Q: What does DFT-r2SCAN give for V<sub>O</sub><sup>×</sup> in wurtzite-derived beta-copper gallium oxide (Wyckoff position 4a at (0.06, 0.6, 0.61), O-rich limit)?
A: The defect formation energy is 2.68 eV.

Task: estimate the AM05 result for V<sub>Al</sub><sup>×</sup> (11-fold site) in Ir<sub>3</sub>Al<sub>4</sub> (No. 166) (in the aluminum-rich limit, using a cell of 28 atoms) (remark: doubtful: it includes the strain energy of another functional's geometry).
Answer: defect formation energy 3.92 eV

Q: What does r2SCAN+D3(BJ) give for a neutral S-on-Nb antisite in Nb2Pt3S8Se2 (P-3m1) (45-atom cell, from the pure elements)?
A: The defect formation energy is 4.50 eV.

Task: estimate the DFT-r2SCAN result for a neutral Hf vacancy in Heusler Co2HfSn (Fm-3m) (Hf-rich) (remark: ends as Co on Hf's site beside a vacancy of Co).
Answer: defect formation energy 3.38 eV

Task: estimate the DFT-r2SCAN result for V<sub>Ru</sub><sup>×</sup> in TiRu<sub>2</sub>Al (No. 123) (supercell size: 32 atoms, reference: pure elements).
Answer: defect formation energy 2.52 eV

Task: estimate the DFT-r2SCAN result for H<sub>i</sub><sup>×</sup> in Pt<sub>3</sub>Te<sub>8</sub> (No. 148) (in the tellurium-rich limit, using a cell of 33 atoms).
Answer: defect formation energy 0.58 eV

Task: estimate the DFT-HSE06 result for H<sub>i</sub><sup>×</sup> in Au<sub>3</sub>In<sub>2</sub>Sb (No. 12) (supercell size: 36 atoms, reference: pure elements) (remark: doubtful: it includes the strain energy of another functional's geometry).
Answer: defect formation energy 0.89 eV

Task: estimate the optB88-vdW result for Mg<sub>Sn</sub><sup>×</sup> in MgLaSn (No. 129) (supercell size: 24 atoms, reference: pure elements) (remark: doubtful: it includes the strain energy of another functional's geometry).
Answer: defect formation energy 1.91 eV

Q: What does r2SCAN+D3(BJ) give for S<sub>Te</sub><sup>×</sup> in Hf<sub>3</sub>Zr<sub>2</sub>S<sub>8</sub>Te<sub>2</sub> (No. 164) (supercell size: 45 atoms, reference: pure elements)?
A: The defect formation energy is -1.31 eV.

Task: estimate the DFT-PBEsol result for a neutral Cu-on-In antisite (site 3 of 3) in Pd6CuIn5 (C2/m) (24-atom cell, from the pure elements) (remark: doubtful).
Answer: defect formation energy 0.61 eV

Q: What does vdW-DF3-opt2 give for Ga<sub>i</sub><sup>×</sup> in Ga<sub>4</sub>NP<sub>2</sub>As (No. 156) (supercell size: 32 atoms, reference: pure elements) (remark: doubtful: it includes the strain energy of another functional's geometry)?
A: The defect formation energy is 1.17 eV.

Task: estimate the r2SCAN+rVV10 result for V<sub>Ba</sub><sup>×</sup> in BaPd<sub>2</sub>BiSb (No. 11) (Ba-rich limit).
Answer: defect formation energy 4.29 eV

Q: What does DFT-r2SCAN give for V<sub>Sn</sub><sup>×</sup> in CuAl2-type iron distannide (Sn-rich limit)?
A: The defect formation energy is 1.17 eV.

Q: What does DFT (LDA) give for O<sub>i</sub><sup>×</sup> in RbSnBi (No. 186) (supercell size: 24 atoms, reference: pure elements) (remark: doubtful: it includes the strain energy of another functional's geometry)?
A: The defect formation energy is -2.87 eV.

Task: estimate the DFT-PBEsol result for a neutral Ti vacancy (site 3 of 3) in Zr2Ti3CrN6 (Amm2) (24-atom cell, from the pure elements).
Answer: defect formation energy 3.61 eV

Q: What does r2SCAN+SOC give for a neutral Si interstitial in SnSi3C2Ge2 (Fmm2) (32-atom cell, from the pure elements) (remark: doubtful: it includes the strain energy of another functional's geometry)?
A: The defect formation energy is 2.16 eV.

Task: estimate the DFT-r2SCAN result for Cu<sub>Ag</sub><sup>×</sup> (site 1 of 4) in Ag<sub>7</sub>Cu (No. 2) (in the copper-rich limit, using a cell of 24 atoms).
Answer: defect formation energy 0.41 eV

Task: estimate the DFT-r2SCAN result for V<sub>O</sub><sup>×</sup> in Sr<sub>6</sub>HfO<sub>8</sub> (No. 225) (24e site (0.21, 0, 0), under O-rich conditions).
Answer: defect formation energy 6.80 eV

Task: estimate the SevenNet-l3i5 (machine-learned potential) result for V<sub>Zn</sub><sup>×</sup> in BaSr<sub>2</sub>Zn (No. 12) (supercell size: 32 atoms, reference: pure elements).
Answer: defect formation energy 0.35 eV

Q: What does DFT-PBEsol give for H<sub>i</sub><sup>×</sup> in LaAgOSe (No. 129) (supercell size: 32 atoms, reference: pure elements)?
A: The defect formation energy is 1.94 eV.

Q: What does DFT-PBEsol give for H<sub>i</sub><sup>×</sup> in CdHg<sub>5</sub>STe<sub>5</sub> (No. 8) (supercell size: 36 atoms, reference: pure elements) (remark: doubtful)?
A: The defect formation energy is 0.52 eV.

Task: estimate the PBEsol+D3(BJ) result for In<sub>i</sub><sup>×</sup> in RbHg<sub>2</sub>InTe<sub>4</sub> (No. 23) (supercell size: 32 atoms, reference: pure elements) (remark: doubtful: it includes the strain energy of another functional's geometry).
Answer: defect formation energy 0.17 eV

Task: estimate the DFT-PBEsol result for V<sub>H</sub><sup>×</sup> (3-fold site) in CsPH (No. 1) (supercell size: 36 atoms, reference: pure elements).
Answer: defect formation energy 0.71 eV

Task: estimate the DFT-r2SCAN result for a neutral S vacancy in Cu2In2Te3S (C2) (S-rich).
Answer: defect formation energy 2.43 eV